Fe2VAl (space group Fm-3m) by r2SCAN, quasi-harmonic to first order, at constant pressure, with the electrons' part, if any -> r2SCAN isobaric heat capacity at 300 K 85.6 J/(mol K)
cubic yttrium aluminum nitride (Y3AlN) (space group No. 221) by PET-OMAD-S (machine-learned potential) -> lowest zone-centre optic mode frequency (negative when imaginary) 135.6 cm^-1, average linear CTE at 300 K 8.933 10⁻⁶/K, Gruneisen gamma at 300 K 1.338, constant-pressure heat capacity (Cp) at 300 K 113.90 J/(mol K), entropy at 298.15 K 147.05 J/(mol K)
La2Ni2GeAs (space group P-6m2) by PBEsol+DMFT -> γ 8.778 mJ/(mol K²)
tetragonal NaRh2GeAs (space group No. 107) by r²SCAN -> distance to the convex hull 0.0 meV per atom, cohesive energy 4.34 eV/atom, DOS at the Fermi level 0.26 per eV per atom, band value of the electronic specific heat coefficient 3.10 mJ/(mol K²), mass per unit volume 7.08 g/cm^3
monoclinic silver platinum iodide (Ag2PtI5) (space group No. 8) by r2SCAN+rVV10 -> distance to the convex hull 27 meV per atom, cohesive energy 2.66 eV/atom, DOS at the Fermi level 0.13 per eV per atom, band value of the electronic specific heat coefficient 2.48 mJ/(mol K²), mass per unit volume 6.92 g/cm^3, DFT+SOC formation energy -0.179 eV/atom
tetragonal calcium platinum gallium silicide (Ca2Pt7GaSi3) (space group No. 119) by r²SCAN -> distance to the convex hull 63 meV per atom, cohesive energy 5.58 eV/atom, DOS at the Fermi level 0.23 per eV per atom, band value of the electronic specific heat coefficient 7.0 mJ/(mol K²), mass per unit volume 11.91 g/cm^3, DFT+SOC formation energy -0.877 eV/atom
trigonal MoZr2Se3Te3 (space group No. 156) by PBEsol+DMFT -> γ 6.651 mJ/(mol K²)
non-crystalline Hf0.37Ta0.31Al0.25Zr0.07O2.03 by r2SCAN+rVV10 (remark: a learned potential made the glass) -> vibrational entropy at 300 K 2.27 k_B per atom, zero-point energy 73.9 meV per atom
tetragonal MgW2Ir3 intermetallic (space group No. 123) by r²SCAN -> distance to the convex hull 18 meV per atom, cohesive energy 6.84 eV/atom, DOS at the Fermi level 0.49 per eV per atom, band value of the electronic specific heat coefficient 6.90 mJ/(mol K²), mass per unit volume 17.95 g/cm^3, DFT+SOC formation energy -0.324 eV/atom
SrPdAgZn (space group R3m) by r²SCAN -> distance to the convex hull 59 meV per atom, cohesive energy 2.99 eV/atom, DOS at the Fermi level 0.39 per eV per atom, band value of the electronic specific heat coefficient 3.72 mJ/(mol K²), mass per unit volume 6.65 g/cm^3
cubic nickel chromium telluride (NiCr2Te4) (space group No. 227) by r²SCAN -> distance to the convex hull 32 meV per atom, cohesive energy 3.31 eV/atom, DOS at the Fermi level 0.60 per eV per atom, band value of the electronic specific heat coefficient 9.94 mJ/(mol K²), mass per unit volume 6.56 g/cm^3, DFT+SOC formation energy -0.346 eV/atom
CoNi3Rh3 (space group P63/m) by r²SCAN -> distance to the convex hull 28 meV per atom, cohesive energy 4.98 eV/atom, DOS at the Fermi level 0.92 per eV per atom, band value of the electronic specific heat coefficient 15.19 mJ/(mol K²), mass per unit volume 10.53 g/cm^3
orthorhombic Pd2PtGa2 intermetallic (space group No. 36) by r²SCAN -> distance to the convex hull 55 meV per atom, cohesive energy 4.53 eV/atom, DOS at the Fermi level 0.32 per eV per atom, band value of the electronic specific heat coefficient 3.70 mJ/(mol K²), mass per unit volume 12.06 g/cm^3, DFT+SOC formation energy -0.599 eV/atom
hexagonal CaMg6Zn6 intermetallic (space group No. 191) by r²SCAN -> distance to the convex hull 24 meV per atom, cohesive energy 1.77 eV/atom, DOS at the Fermi level 0.30 per eV per atom, band value of the electronic specific heat coefficient 9.2 mJ/(mol K²), mass per unit volume 3.97 g/cm^3
Sc3VP4 (space group P3m1) by PBEsol+DMFT -> γ 8.744 mJ/(mol K²)
inverse perovskite La3InO by r²SCAN -> lowest zone-centre optic mode frequency (negative when imaginary) 87.10 cm^-1, average linear CTE at 300 K 10.22 10⁻⁶/K, Gruneisen gamma at 300 K 1.412, constant-pressure heat capacity (Cp) at 300 K 122.30 J/(mol K), entropy at 298.15 K 204.60 J/(mol K)